PdGa2O5 (C2/m) / PET-MAD, harmonic, at constant volume, on a structure that the potential relaxed and DFT didn't / harmonic heat capacity at 298 K by a learned potential 146.4 J/(mol K)
Ta4CuC (Cm) / PET-MAD, harmonic, at constant volume, on a structure that the potential relaxed and DFT didn't / harmonic heat capacity at 298 K by a learned potential 132.0 J/(mol K)
monoclinic CaMgF4 (P21/c, monoclinic) / a learned potential, harmonic, at constant volume, on a structure that the potential relaxed and DFT didn't / harmonic heat capacity at 298 K by a learned potential 124.8 J/(mol K)
Ba3BiBr2 (Immm) / a learned potential, harmonic, at constant volume, without any electrons' part, on a structure that the potential relaxed and DFT didn't / harmonic heat capacity at 298 K by a learned potential 147.6 J/(mol K)